With r²SCAN, we obtain for Ga4PtRhSr2 (space group No. 38) an ωp of 4.25 eV, an rms electron group velocity at EF of 5.70 ×10⁵ m/s, a ρλ of 16.5 ×10⁻¹⁶ Ω m², a lowest free-carrier plasma energy of 3.17 eV, a maximum plasma energy ħω_p of 4.79 eV and a resistivity × MFP along the best axis of 13.6 ×10⁻¹⁶ Ω m².
With r2SCAN+rVV10, we obtain for C12H18BaN8O10 (space group No. 5) an energy above hull (E_hull) of 292 meV/atom, an E_coh per atom of 4.66 eV/atom and a density of 2.09 g/cc.
With r²SCAN, we obtain for In2PdPtSr (space group No. 129) a mean atomic volume of 23.4 Å3/atom.
Calculations on CrMo31O48 (space group No. 146) with r2SCAN+U yield a shear elastic modulus of 61 GPa and an E of 165 GPa.
Calculations on ZrPd3Ge2 (space group Pmc21) with r²SCAN yield a formation enthalpy of -0.64 eV/atom.
Calculations on Ga substituting for Au in Au2Pd3Sn2 (space group C2/m) (1 in 8) with PBEsol+DMFT yield a highest long-lived on-site d-electron moment in the paramagnetic (PM) phase of 0.016 μB and a largest unscreened (instantaneous) d-shell local moment of 0.676 μB.
With r²SCAN, we obtain for LaMoO6Sc (space group No. 149) a high-frequency relative permittivity of 4.76, a lattice contribution to the permittivity ε_latt of 39.1, a refraction index of 2.18, a birefringence magnitude of 0.150, a sub-gap reflectivity R of 0.138 and an electronic contribution to the polarizability of 16.5 Å³ per formula unit.
With BEEF-vdW, we obtain for a (101) film of platinum monosilicide (~8 Å thick) an electronic density of states near the Fermi level (within about 0.2 eV) of 0.459 states/eV per atom.
Calculations on Ge2Pd8Pt (space group No. 12) with r²SCAN yield a mean Bader charge on palladium atoms of -0.11 e, a mean Bader charge on platinum atoms of -0.29 e and a mean Bader charge on germanium atoms of 0.58 e.
With r2SCAN+rVV10, we obtain for BrDyS (space group No. 59) (T = 600 K) a 3rd-order/2nd-order force ratio in percent for thermal displacements with classical statistics of 27, a four-phonon scattering as a percentage of all scattering of heat-carrying phonons of 33 and a percentage of lattice thermal conductivity from wave-like tunnelling of 6.
Calculations on Au3Ca2Ge4Zn (space group No. 115) with r²SCAN yield a ħω_p (intraband, unscreened) of 4.73 eV, a lowest unscreened intraband plasma energy over electric-field directions of 3.85 eV, an energy of the lowest-lying plasmon of 14.10 eV, a solar absorptivity of the opaque material of 42 %, a luminous transmittance of a 10 nm thick film of 31 % and a hyperbolic bandwidth of 0.00 eV.
With r2SCAN+SOC, we obtain for a neutral La vacancy in LaRhSb2 (space group C2/m) (32-atom cell) an electronic density of states near the Fermi level (within about 0.4 eV) of 0.645 states/eV per atom.
Calculations on AuCa (space group No. 62) with r²SCAN yield a calculated band-gap energy of 0.00 eV.
With r2SCAN+rVV10, we obtain for AsBa6I3Sb2 (space group No. 12) a formation enthalpy of -1.70 eV/atom.
With r2SCAN with HSE06 band edges, we obtain for V_O in Cr2GaO8Rb (space group No. 12) (on the 8j site with fractional coordinates 0.02, 0.25, 0.33) (remark: further charges may be stable) an unpaired electron count at charge +2 of 0.00, an unpaired electron count at charge +1 of 1 and an unpaired electron count at charge 0 of 0.00.
With r2SCAN+rVV10, we obtain for BrCuP4S3 (space group No. 64) an energy above hull (E_hull) of 2 meV/atom, an E_coh per atom of 3.48 eV/atom and a density of 2.89 g/cc.